First-principles data

monoclinic H3 K1 O5 S1 (P2<sub>1</sub>/c, monoclinic) was studied in r2SCAN+rVV10, where its atomic volume equals 11 A^3/atom.